We ran r2SCAN+rVV10 on Fm-3m Pt(111) on C2/c Y2SiO5(11-1) and found that its shortest distance across is 2.05 Å and its interface dipole is 1.70 eV.
We ran r2SCAN on monoclinic Sr2HfIrO6 (space group #12) (remark: has imaginary modes; without LO-TO splitting) and found that its highest zone-center phonon is 831 cm-1.
We ran r2SCAN on cubic Rh3PbH (space group #221) and found that its nearest neighbours (Rh–H) is 2.01 Å and its nearest neighbours (Rh–Pb) is 2.85 Å.
When monoclinic Bi5CuS8 (space group #5) (at 300 K) is calculated with r2SCAN, the lattice thermal conductivity within one 100 nm grain (a) is 0.86 W/(m K), the lattice thermal conductivity within one 100 nm grain (b) is 1.5 W/(m K) and the lattice thermal conductivity within one 100 nm grain (c) is 0.65 W/(m K).
When monoclinic KCdInCl4 (space group #11) is calculated with r2SCAN+rVV10, the electrons per atom (filled shells, K 3p) is 6.0, the band centre from the valence band top (filled shells, K 3p) is -12.41 eV, the electrons per atom (filled shells, Cd 4d) is 10, the band centre from the valence band top (filled shells, Cd 4d) is -7.62 eV, the electrons per atom (filled shells, In 5s) is 1.9 and the band centre from the valence band top (filled shells, In 5s) is -1.75 eV.
We ran r2SCAN+SOC on tetragonal ZnAl2Se4 (space group #111) and found that its valence spin splitting is 0.00 meV and its conduction spin splitting is 0.00 meV.
We ran r2SCAN on Zr4AlGe7 (space group I-4m2) and found that its mean interband ε2 from 800 to 2500 nm is 34.
When monoclinic InSbS (space group #8) is calculated with r2SCAN, the powder d is 36.1 pm/V, the largest d with pump and harmonic polarised alike is 67.7 pm/V and the Miller ratio is 0.043 pm/V.
When Fe_i migration in orthorhombic YF3 (space group #62) (orthorhombic, charge state 0, unpaired electrons: 2) is calculated with r2SCAN (remark: The lowest form's or the saddle's largest moves, in the smaller cell and then in HSE06, add up to over 0.8 Å, so HSE06's value is less sure), the migration barrier (along [0 1 0]) is 0.39 eV and the upper bound on the migration barrier (in all three dimensions) is 1.04 eV.
When interstitial H in tetragonal rutile SnO2 is calculated with HSE06 (remark: shallow levels aren't counted), the only stable charge is 1 e.
We ran r2SCAN+rVV10 on monoclinic CsRb2LaBr6 (space group #14) and found that its quadrupole coupling size (Rb) is 8.51 MHz, its highest NQR line (Rb) is 4.45 MHz, its field gradient Vzz (La) is 2.58 ×10²¹ V/m², its field gradient's asymmetry (La) is 0.48, its quadrupole coupling size (La) is 12.8 MHz and its highest NQR line (La) is 2.69 MHz.
When tetragonal ThAl4C4 (space group #87) is calculated with r2SCAN+rVV10, the shear modulus is 114 GPa and the Young's modulus is 282 GPa.